Computed values

## TiBrCl in P4/nmm, No. 129
GGA-PBE results
volume of the unit cell (6 atoms): 135.5 Å³

## HfTiPd2Ge4 in P4mm, No. 99
r²SCAN results
cell volume V (8 atoms): 131.1 Å³

## BaSr2SnO in P4/mmm, No. 123
GGA-PBEsol results
unit-cell volume: 142.0 Å³
number of atoms in the cell: 5

## HfMoN2 in P-3m1, No. 164
LDA results
unit cell volume (Z = 1): 42.01 Å³

## ordered SnS0.5Se0.5 in Amm2, No. 38
rev-vdW-DF2 results
cell volume V: 203.7 Å³
number of atoms in the cell: 8
volume per atom: 25.46 Å³

## Hf2NbTiN2 in Amm2, No. 38
r²SCAN results
conventional cell volume (Z = 2): 169.7 Å³
volume per atom: 14.14 Å³

## KTlCaCl4 in I4mm, No. 107
r2SCAN+rVV10 results
volume of the conventional unit cell: 436.2 Å³
number of atoms in the cell: 14

## InGaAl4Se6 in Cm, No. 8
r2SCAN+D3(BJ) results
volume of the conventional unit cell: 620.8 Å³
number of atoms in the cell: 24

## cubic magnesium germanide
GGA-PBEsol results
cell volume (Z = 4): 258.2 Å³

## HfCo2Ag in P4/mmm, No. 123
r2SCAN+rVV10 results
unit cell volume: 55.85 Å³
number of atoms in the cell: 4
volume per atom: 13.96 Å³

## CaAlCH in P3m1, No. 156
HSE results
unit cell volume (4 atoms): 51.16 Å³

## Zr2TiSn in P4/mmm, No. 123
GGA-PBEsol results
cell volume V: 80.25 Å³
number of formula units Z: 1

## InGaN2 in P4/mmm
MACE-MPA-0 (machine-learned potential) results
volume of the conventional unit cell: 46.11 Å³
number of atoms in the cell: 4
volume per atom: 11.53 Å³

## Ca2InPN4 in Pmn2_1, No. 31
LDA results
unit-cell volume (16 atoms): 219.7 Å³

## Pt2GeSi in Pmc21
PET-OMat-S (machine-learned potential) results
conventional cell volume (8 atoms): 128.7 Å³
volume per atom: 16.09 Å³

## La2BCl in R-3m, No. 166
HSE results
unit cell volume (hexagonal axes, 12 atoms): 313.7 Å³